DFT results

formula  symmetry  functional  lowest zone-center optical phonon frequency (negative if imaginary) [cm^-1]
NiCuAl2  P4/mmm, #123  GGA-PBEsol  152.5